hexagonal Gd2O3 by optB86b-vdW+U+SOC (remark: other calculations of this phase find no net moment) -> net magnetic moment per formula unit 13.91 μB
Pb2FeO3F (P4/nmm) by DFT-r2SCAN -> magnetic moment 0.00 μB/formula unit